Task: estimate the r²SCAN with HSE06 band edges result for indium-site tin (Sn_In) in ordered In₀.₅Ga₁.₅O₃ (space group Cm) (in the growth regime where the defect forms most readily) (remark: The perfect crystal gains by a distortion that a defect or a carrier set off in another calculation, so it is probably unstable at 0 K, and these numbers are for the undistorted form).
Answer: formation energy in the +1 charge state with the Fermi level at the valence band maximum -3.25 eV and formation energy in the 0 charge state with the Fermi level at the valence band maximum 0.08 eV

Q: What does r²SCAN+SOC give for electrons in La₃NOSe₂ (space group C2/m)?
A: The maximum PF/τ at 300 K with a Seebeck coefficient of at least 100 μV/K in magnitude is 6.9 ×10¹⁰ W/(m K² s).

Q: What does r²SCAN+rVV10 give for amorphous Al₀.₄₈Zr₀.₃₁La₀.₂₁O₁.₃₅₂N₀.₂₀₂ (remark: a learned potential made the glass)?
A: The density ρ is 4.79 g/cm^3.

Q: What does r²SCAN+SOC give for holes in B1 neodymium antimonide (remark: The undoped crystal's own electrons and holes change the coefficient by 10 μV/K or more up to 10²¹ per cm³ at 300 K, up to 10²¹ at 600 K and up to 10²¹ at 900 K, and the second set's often at heavier doping and lower temperature too. Those values, of which some even have their sign reversed, hang on the overlap, and on giving electrons and holes the same relaxation time. r2SCAN can close a real gap. In the DFT code and without spin-orbit coupling, HSE06 gives these bands no gap)?
A: The Seebeck coefficient at 300 K and a carrier concentration of 1e+18 cm⁻³ is -8 uV/K, the Seebeck coefficient at 300 K and a carrier concentration of 1e+19 cm⁻³ is -8 uV/K, the Seebeck coefficient at 300 K and a carrier concentration of 1e+20 cm⁻³ is -7 uV/K and the Seebeck coefficient at 300 K and a carrier concentration of 1e+21 cm⁻³ is 8 uV/K.